compound & symmetry & system & observed & theory & remark & result \\
\hline
YAg$_2$Al$_2$ & I4/mmm & - & - & DFT-r2SCAN & - & lightness (L*) 74; color coordinate a* 2; b* value -1; metric chroma C*$_{ab}$ 2 \\
Mn9Al2Si8O24(OH)8 & P-1 & - & - & DFT-HSE06 & - & calculated direct gap E$_g$^dir 4.38 eV \\
Sr$_2$Mn(OH)$_6$ & P2$_1$/c & - & - & HSE06, on the structure from r2SCAN+U, of the electrons alone, at long wavelengths & - & birefringence 0.005; refr. index 1.686 \\
Sr$_2$Co$_2$As$_2$N & C2/m & - & - & DFT-r2SCAN & - & d ln μ/d ln V of the magnetic moment μ 1.50; bulk modulus −V(∂P/∂V) 63.0 GPa \\
Rb$_2$DyYS$_4$ & P2/m & - & - & DFT-HSE06 & 4f levels left out & calculated energy gap 3.22 eV \\
TaRe3S4Se4 & P3m1 & - & - & r2SCAN+D3(BJ) & doubtful & ΔH$_f$ -0.48 eV/atom \\
MgHf$_5$Ru$_6$ & Immm & - & - & DFT-r2SCAN & - & interband ε$_2$ averaged over 800–2500 nm 16 \\
chalcopyrite copper indium telluride & - & - & bulk modulus 36 GPa (chalcopyrite) & r2SCAN+rVV10 & - & K$_0$ 52 GPa \\
Sc$_2$CoRu & P4/mmm & - & - & DFT-r2SCAN & - & K$_0$ 119 GPa \\
Cd$_4$SSe$_2$Te & I$\bar{4}$2m & substitutional Br impurity at the Se site (Br$_\text{Se}$), 1 of 8 replaced & - & DFT-HSE06 & doubtful: it includes the strain energy of another functional's geometry & substitution energy E$_{sub}$ 0.96 eV \\
YSc$_2$SnC & P4/mmm & - & - & DFT-r2SCAN & - & interband contribution to ε$_2$ at 0.5 eV 0.05; interband contribution to ε$_2$ at 0.75 eV 2.2; interband contribution to ε$_2$ at 1 eV 8.7; interband contribution to ε$_2$ at 1.25 eV 18; interband contribution to ε$_2$ at 1.5 eV 17; interband contribution to ε$_2$ at 2 eV 16 \\
C8H7EuO9S & P-1 & 151Eu Mössbauer spectrum & - & r2SCAN+rVV10 & - & Eu isomer shift relative to EuF$_3$ 0.7 mm/s \\